Computed values

formula, symmetry, method, result
TlTi2Br6, "C2/m, #12", r2SCAN+U+rVV10, E_hull 32 meV/atom; ρ 4.48 g/cc; formation energy E_f calculated with spin–orbit coupling (SOC) -1.282 eV per atom
BaMnSn2Br8, P-1, r2SCAN+U+rVV10, E_hull 59 meV/atom; ρ 4.74 g/cc; formation energy E_f calculated with spin–orbit coupling (SOC) -1.304 eV per atom
Hf3Ni4As4, "I-42m, #121", r²SCAN, E_hull 31 meV/atom; atomization energy per atom 5.23 eV per atom; ρ 9.43 g/cc; formation energy E_f calculated with spin–orbit coupling (SOC) -0.762 eV per atom
Ca6N2Te3, "R-3c, #167", r2SCAN+rVV10, E_hull 0.0 meV/atom; atomization energy per atom 4.34 eV per atom; ρ 4.00 g/cc; formation energy E_f calculated with spin–orbit coupling (SOC) -1.576 eV per atom
BaAsF5, "Pbcm, #57", r²SCAN, E_hull 0.0 meV/atom; atomization energy per atom 4.42 eV per atom; ρ 4.30 g/cc
TlZr2TaO8, "Cmmm, #65", r²SCAN, E_hull 59 meV/atom; atomization energy per atom 6.57 eV per atom; ρ 7.46 g/cc; formation energy E_f calculated with spin–orbit coupling (SOC) -2.880 eV per atom
HgRuF6, P-1, r²SCAN, E_hull 0.0 meV/atom; atomization energy per atom 3.35 eV per atom; ρ 6.02 g/cc; formation energy E_f calculated with spin–orbit coupling (SOC) -1.837 eV per atom
NaRu(PO4)2, "R-3, #148", r²SCAN, E_hull 53 meV/atom; atomization energy per atom 4.99 eV per atom; ρ 3.43 g/cc